DFT results

Si2TeSe2 (Cc, no. 9), temperature: 600, bands: hse06, doping: 19 | Boltzmann transport with scattering in proportion to the density of states (r2SCAN's bands fitted to HSE06's, with spin-orbit coupling) | S (ne = 10¹⁹ cm⁻³, T = 600 K, τ⁻¹ ∝ DOS) -456 uV/K | Seebeck coefficient at 600 K and a hole concentration of 10¹⁹ cm⁻³ (scattering rate proportional to the DOS) 366 uV/K